Simulation summary

Cs₂SiF₆ (Fm3̄m, #225), (551) surface
functional: r²SCAN
E_surf: 0.18 J/m2

Pb₂NiNpO₈ (Cmmm, #65)
functional: r²SCAN+U
energy above the hull (EAH): 46 meV per atom
ρ: 8.64 g/cm^3
formation energy with SOC: -1.719 eV atom⁻¹

MgZn₂WN₄ (I4̄2m, #121)
functional: r²SCAN
shear modulus: 68.0 GPa
modulus of elasticity: 177 GPa
Poisson coefficient: 0.30
ρ: 6.63 g/cm^3
bulk modulus B: 151 GPa
elastic anisotropy (universal index): 0.63

ScW₄O₁₂ (C2/m, #12)
functional: r²SCAN+U
C44: 54.5 GPa
C55: 205 GPa
C66: 54.5 GPa
C15: -26.9 GPa
C25: 63.3 GPa

NbPt (Pmma, #51)
functional: r²SCAN+SOC
mean density of states in a window of roughly ±0.2 eV centred on EF: 0.822 states/eV per atom
average electron speed at the Fermi level: 4.060 10⁵ m/s

Ce₆PaO₁₂ (R3̄, #148)
functional: r²SCAN
cell volume per atom: 15.9 Å^3/atom

Cu₂AlBSe₄ (I4̄, #82)
functional: r²SCAN
percent change in lattice parameter a per 1% change in volume: 0.36
linear strain along c (%) per 1% increase in volume: 0.29

LaCu₂Sn (Pmmn, #59)
functional: r²SCAN
Drude plasma energy ħΩ_p: 4.03 eV
root mean square (RMS) electron velocity on the Fermi surface: 5.62 ×10⁵ m/s
ρλ: 17.9 ×10⁻¹⁶ Ω m²
min. plasma freq.: 2.83 eV
ωp,max: 4.54 eV
ρ0λ along the best axis: 14.6 ×10⁻¹⁶ Ω m²

Zr₂AuIn₃ (R3̄m, #166)
functional: MS2
heat of formation: -0.34 eV atom⁻¹

ordered Hf₀.₅Zr₀.₅STe (P3m1, #156)
functional: rVV10
lowest zone-center optical phonon frequency (negative if imaginary): 16.59 cm-1

RbCuHfSe2S (Cmcm)
functional: r²SCAN
energy above the hull (EAH): 0.0 meV per atom
energy of cohesion: 4.53 eV atom⁻¹
ρ: 5.97 g/cm^3
formation energy with SOC: -1.361 eV atom⁻¹

Sr₃N₂ (R3̄c, #167)
functional: r²SCAN
mh* (ab plane): 2.5 m_0
effective mass of holes in the c direction: 2.8 m_0